| Compound | Symmetry | Case | Functional | Remark | Result |
|---|---|---|---|---|---|
| CaBiCuSe₃ | P2₁/m, No. 11 | (100) surface plane, top layer Cu, then Se | r²SCAN+rVV10 | - | Δz of surface Cu (positive away from the slab center) -0.22 Å |
| SrIrAl11 | C2/m | - | r²SCAN | - | Ir 5d orbital occupancy per atom 8.2; centre of gravity of the occupied Ir 5d states with respect to the Fermi energy -3.77 eV; Al 3p orbital occupancy per atom 2.2; centre of gravity of the occupied Al 3p states with respect to the Fermi energy -4.25 eV |
| MoN | Pnma | - | r²SCAN | - | 11 component of the elastic stiffness tensor in Voigt notation 745 GPa; 12 component of the elastic stiffness tensor in Voigt notation 215 GPa; 13 component of the elastic stiffness tensor in Voigt notation 260 GPa; 22 component of the elastic stiffness tensor in Voigt notation 626 GPa; 23 component of the elastic stiffness tensor in Voigt notation 173 GPa; 33 component of the elastic stiffness tensor in Voigt notation 527 GPa |
| TlGeS₂ | Pnma, No. 62 | - | r²SCAN+rVV10 | - | rms vibrational amplitude of thallium along a single axis at T = 298 K 0.190 Å; rms vibrational amplitude of germanium along a single axis at T = 298 K 0.121 Å; rms vibrational amplitude of sulfur along a single axis at T = 298 K 0.141 Å |
| Ti₆MnGe | P-4m2, No. 115 | - | r²SCAN | the magnetic order is undecided | net magnetic moment μ 0.23 Bohr magnetons per atom |
| ZrAu | P4/nmm | Pd substituting for Au, 1 in 16 | r²SCAN+SOC | - | near-Fermi-level density of states (DOS, window half-width ≈ 0.4 eV) 0.524 states/eV per atom |
| SrZrSe3 | Pnma | - | DD-r²SCANH with spin-orbit coupling | - | theoretical Eg 0.93 eV |
| CsCl-type CoGa | - | - | r²SCAN | - | bulk modulus B0 186 GPa |
| KYSiS₄ | P2₁, No. 4 | T = 600 K | r²SCAN | - | κ-weighted median phonon group velocity for transport along the most conductive direction 1.9 km/s; median phonon scattering time for heat-carrying modes in the direction of best heat conduction 2.3 ps |
| sulvanite-type Cu₃VSe₄(110)/hexagonal MoS₂(0001) interface | - | - | r²SCAN+rVV10 | - | ideal work of separation (W_sep) 0.431 J/m²; shortest nearest-neighbor distance across the interface 2.19 Å; interface dipole (ID) 0.127 eV |
| PtNiCu₂ | P4/mmm, No. 123 | - | r²SCAN | - | bulk resistivity at room temperature 6.0 μΩ cm |
| PtGe3S4 | Pmmm | - | MACE-MPA-0 (machine-learned potential) | without LO-TO splitting | highest phonon wavenumber at q = 0 (without LO–TO splitting) 254 cm⁻¹ |